G0W0@r²SCAN run on F2 Ge4 Se7 (space group C2) finished: calculated G₀W₀ gap = 2.69 eV
G0W0@r²SCAN run on Ba1 Ga1 La1 O4 (space group P2₁2₁2₁) finished: calculated G₀W₀ gap = 6.49 eV
G0W0@r²SCAN run on Ba1 O6 Pb1 Si2 (space group P2₁) finished: calculated G₀W₀ gap = 6.09 eV
G0W0@r²SCAN run on Ge8 Se1 Te7 (space group R3m) finished: calculated G₀W₀ gap = 0.61 eV